glassy As11Se89 by r2SCAN+rVV10 (remark: a learned potential made the glass; its conductivities tend to be high) -> Cahill-Pohl minimum thermal conductivity at 300 K 0.23 W/(m K), Cahill-Pohl minimum thermal conductivity at high temperature 0.24 W/(m K), longitudinal speed of sound 2.00 km/s, transverse speed of sound 1.07 km/s
Heusler LaAu2In in Fm-3m by DFT-r2SCAN -> plasma frequency 5.83 eV, rms Fermi velocity 8.35 ×10⁵ m/s, resistivity times mean free path 12.6 ×10⁻¹⁶ Ω m²
CdZn4S5 in P3m1, No. 156, Zn-on-Cd antisite defect, under growth conditions most conducive to the defect, on the 1a site at (0, 0, 0) by r2SCAN with HSE06 band edges (remark: Its formation energy is below zero at every Fermi level, so either the crystal takes up this defect in bulk, or a competing phase that would limit it isn't listed) -> formation energy with Fermi level in mid gap -0.25 eV
tungsten silicide (WSi2) in C2/m, No. 12 by DFT-r2SCAN -> shear modulus 162 GPa, Young's modulus 387 GPa; vs experiment: WSi2 (I4/mmm): shear modulus 204 GPa, Young's modulus 467.9 GPa
half-Heusler LiAuSb by DFT-r2SCAN -> net magnetic moment 0.00 μB/atom
Ba2Pt3CuSi4 in P-4m2, No. 115 by DFT-r2SCAN -> quadrupole coupling size (Cu) 5.67 MHz, highest NQR line (Cu) 2.84 MHz
CsKTl2I4 in P2/m, No. 10 by r2SCAN+rVV10 -> hole mass (at 9° from the normal to the bc plane) 1.8 m_e, hole mass (along b) 1.8 m_e, hole mass (at 9° from c) 2.1 m_e
FeRhPt14 in Amm2 by DFT-r2SCAN -> sizes of spin moments (with spin-orbit coupling, Fe) 3.55 μB, sizes of spin moments (with spin-orbit coupling, Rh) 0.89 μB, net spin moment (with spin-orbit coupling) 7.67 μB per formula unit
Sr2Zn2O2SeS in P3m1, No. 156, Li-for-Sr substitution, Wyckoff position 1b at (1/3, 2/3, 0.49) by r2SCAN with HSE06 band edges (remark: further charges may be stable) -> zero phonon line (electron capture at charge 0) 2.81 eV
Tb5Tl3 in I4/mcm by DFT-r2SCAN -> reflectance (450 nm) 34 %, reflectance (550 nm) 38 %, reflectance (633 nm) 51 %, reflectance (650 nm) 53 %
bulk 2H-moly disulfide, migration of the Fe interstitial, +1 charge state, unpaired electrons: 3 by CCSD(T) embedded in RPA+ (remark: The program warned of gap_may_close; The program warned of embedding_open_shell_cut and gap_may_close; this method missed its lab check) -> migration barrier (within the (0 0 1) plane) 0.46 eV
delafossite CuGaO2 in R-3m, temperature: 300 by Boltzmann equation in the hybrid HSE06 -> mean lattice thermal conductivity in HSE06 at 300 K 30.9 W/(m K), lattice thermal conductivity in its worst direction at 300 K by the Boltzmann equation in HSE06 24.13 W/(m K), ratio of the best direction's lattice thermal conductivity to the worst's at 300 K by the Boltzmann equation in HSE06 1.85, mean width of the phonons, as a share of their frequency, at 300 K by the Boltzmann equation in HSE06 1.50 %, share of the lattice thermal conductivity that is tunnelling between modes at 300 K by the Boltzmann equation in HSE06 1.00 %
LaGaZn in C2/m, No. 12 by SG4 -> density of states within about 0.2 eV of the Fermi level 0.499 states/eV per atom
BaMn3Ti18O38 in P-1, No. 2 by r2SCAN+U -> bulk over shear modulus 2.12, longitudinal sound speed 8.07 km/s, transverse sound speed 4.34 km/s, mean sound speed 4.85 km/s, Debye temperature 649 K, minimum lattice thermal conductivity 1.9 W/(m K)
Sr2VCl6 in P21/c, No. 14 by r2SCAN+U (remark: without scattering by spins) -> lattice thermal conductivity along a at 300 K by the Boltzmann equation in r2SCAN+U 0.81 W/(m K), lattice thermal conductivity along b at 300 K by the Boltzmann equation in r2SCAN+U 1.14 W/(m K), lattice thermal conductivity along c at 300 K by the Boltzmann equation in r2SCAN+U 0.85 W/(m K), lattice thermal conductivity in its best direction at 300 K by the Boltzmann equation in r2SCAN+U 1.14 W/(m K), mean lattice thermal conductivity with one isotope of each element at 300 K by the Boltzmann equation in r2SCAN+U 0.95 W/(m K)
F-43m GaAs(110) on P-4m2 AlInAs2(112) [zincblende (110)], fit 2 by r2SCAN+rVV10 with dielectric-dependent hybrid r2SCAN band edges (remark: not checked against measurements) -> valence offset (film less substrate) 0.20 eV, conduction offset (film less substrate) -0.04 eV